Computed values

- SrTc2O8 (P-3m1): PBE unit cell volume (11 atoms) 249.9 Å³
- BiInTe (P-3m1): r²SCANh conventional cell volume (Z = 2) 227.8 Å³
- trigonal AuAg2 (P-3m1, no. 164): PBEsol unit cell volume 50.75 Å³, number of atoms in the cell 3, volume per atom 16.92 Å³
- orthorhombic La5In2Ge2 (Cmce, no. 64): r2SCAN volume of the unit cell 1120 Å³, number of formula units Z 4
- orthorhombic AgC4N3 (silver(I) tricyanomethanide) (Ima2, no. 46): r²SCAN+rVV10 volume of the conventional unit cell (Z = 4) 474.9 Å³
- YAg (Pm-3m): mBEEF cell volume V (Z = 1) 48.04 Å³, volume per atom 24.02 Å³
- trigonal SrRu2O6 (P-31m, no. 162): r2SCAN volume of the unit cell 122.4 Å³, number of atoms in the cell 9
- tetragonal Cs2ReI5Br (I4mm, no. 107): r²SCAN+rVV10 volume of the unit cell 721.3 Å³, number of atoms in the cell 18